Calculated properties

Calculations on KCuZrSe3 (Cmcm) with r2SCAN+SOC (remark: The undoped crystal's own electrons and holes change the coefficient by 10 μV/K or more up to 10¹⁹ per cm³ at 600 K and up to 10¹⁹ at 900 K, and the second set's often at heavier doping and lower temperature too. Those values hang on the gap, and on giving electrons and holes the same relaxation time. r2SCAN usually makes a gap too narrow. HSE06 gives these bands a gap of 0.96 eV) yield a 300 K thermoelectric power (TEP) without doping of 146 uV/K, a 600 K thermoelectric power (TEP) without doping of 44 uV/K and a 900 K thermoelectric power (TEP) without doping of 13 uV/K.

Calculations on palladium on the cobalt site (site 2 of 2) in Al₅Co₄Ti (P4/mmm) (1/16 substitution) with HSE yield a density of states N(E) averaged over approximately E_F ± 0.4 eV of 0.261 states/eV per atom.

Calculations on YPt4Au8 (I4/mmm) with r²SCAN yield an electric field gradient (EFG) V_zz at yttrium nuclei of 6.04 ×10²¹ V/m² and an Y-site field-gradient asymmetry parameter of 0.00.

Calculations on C₁₀H₇FN₂O₂ (P2₁) with r2SCAN+rVV10 yield an E above hull of 236 meV per atom, an E_coh of 5.29 eV/atom and a D_calc of 1.61 g/cm^3.

Calculations on K₂CdSe₂O₆ (R-3m) with r²SCAN yield a static dielectric constant κ of 8.6.

With HSE, we obtain for Sn₂MgO₃ (Pnma) a computed E_g^dir of 2.03 eV, a computed electronic band gap E_g with SOC included of 1.61 eV and a computed smallest direct gap including spin–orbit coupling (SOC) of 2.01 eV.

Calculations on Bi₂Au (Fm-3m) with r2SCAN+rVV10 yield a Fermi-level DOS including spin-orbit effects of 0.28 per eV per atom.

With LDA, we obtain for Cd3AsCl3 (Pm) a harmonic mean of the directional hole effective masses of 0.215 m_0.